Simulation summary

## La<sub>12</sub>AgAl<sub>3</sub> in P4/mmm, neutral vacant lanthanum site (site 2 of 5), 32-site supercell, all Δμ = 0 relative to the elemental phases
DFT (r2SCAN) results
remark: doubtful: the cell's symmetry or starting geometry may have kept it from a lower structure
defect formation enthalpy ΔH<sub>f</sub>: 1.20 eV

## Rb6AlSb3 in P21/m, neutral Sb vacancy (8-fold site), 40-atom cell, from the pure elements
DFT-PBEsol results
defect formation enthalpy ΔH<sub>f</sub>: 2.35 eV

## BaSr<sub>8</sub>CaSi<sub>4</sub>Se<sub>8</sub> in R-3m, neutral vacant selenium site, Se-rich regime
DFT (r2SCAN) results
defect formation enthalpy ΔH<sub>f</sub>: 4.80 eV

## Y<sub>5</sub>Co<sub>2</sub>Cu in Fmmm, neutral vacant copper site, 32-site supercell, all Δμ = 0 relative to the elemental phases
hybrid DFT (HSE06) results
remark: doubtful: it includes the strain energy of another functional's geometry
defect formation enthalpy ΔH<sub>f</sub>: 1.26 eV

## MgCdZn3O5 in Cm, neutral O vacancy (site 5 of 5), 30-atom cell, from the pure elements
SevenNet-l3i5+D3(BJ) (machine-learned potential) results
defect formation enthalpy ΔH<sub>f</sub>: 3.42 eV

## RhCo<sub>2</sub>Al<sub>3</sub> in P4/mmm, neutral vacant rhodium site, 24-site supercell, all Δμ = 0 relative to the elemental phases
SevenNet-0 (machine-learned potential) results
defect formation enthalpy ΔH<sub>f</sub>: 2.06 eV

## MgRh<sub>2</sub>ZnGa<sub>2</sub> in P-3m1, neutral vacant magnesium site, 36-site supercell, all Δμ = 0 relative to the elemental phases
DFT (r2SCAN) results
defect formation enthalpy ΔH<sub>f</sub>: 0.17 eV

## La<sub>2</sub>MnZrS<sub>6</sub> in P2<sub>1</sub>/c, neutral vacant manganese site, Mn-rich regime
DFT (r2SCAN) results
defect formation enthalpy ΔH<sub>f</sub>: 3.17 eV

## beta-Si3N4 in P63/m, neutral Si vacancy, Si-rich
DFT (r2SCAN) results
defect formation enthalpy ΔH<sub>f</sub>: 11.94 eV

## Pb<sub>3</sub>Ru<sub>3</sub>O<sub>10</sub> in Imm2, neutral vacant oxygen site, O-rich regime
DFT (r2SCAN) results
defect formation enthalpy ΔH<sub>f</sub>: 0.41 eV

## Sn3Si13 in Cm, neutral Li interstitial, 32-atom cell, Si-rich
DFT-PBEsol results
remark: doubtful: it relaxed to a cell whose proportions differ from the given one's by over 8%
defect formation enthalpy ΔH<sub>f</sub>: -0.01 eV

## CaZn<sub>2</sub>Sn<sub>2</sub> in P4/nmm, neutral tin-on-calcium antisite, 30-site supercell, all Δμ = 0 relative to the elemental phases
hybrid DFT (HSE06) results
remark: doubtful: it includes the strain energy of another functional's geometry
defect formation enthalpy ΔH<sub>f</sub>: 2.62 eV

## ScAl<sub>5</sub>N<sub>6</sub> in P-4m2, neutral hydrogen at an interstitial site, 48-site supercell, all Δμ = 0 relative to the elemental phases
vdW-DF-C09 results
remark: doubtful: it includes the strain energy of another functional's geometry
defect formation enthalpy ΔH<sub>f</sub>: 1.65 eV

## Pt<sub>3</sub>Au<sub>2</sub> in P-3m1, neutral vacant gold site, supercell of 35 atoms, under gold-rich conditions
SevenNet-0 (machine-learned potential) results
defect formation enthalpy ΔH<sub>f</sub>: 0.48 eV

## EuZnGe in P6<sub>3</sub>/mmc, neutral vacant zinc site, Zn-rich regime
DFT (r2SCAN) results
defect formation enthalpy ΔH<sub>f</sub>: 1.21 eV

## Pd<sub>3</sub>Al in P4/mbm, neutral vacant palladium site (13-fold site), supercell of 32 atoms, under palladium-rich conditions
r2SCAN+SOC results
remark: doubtful: it includes the strain energy of another functional's geometry
defect formation enthalpy ΔH<sub>f</sub>: 1.56 eV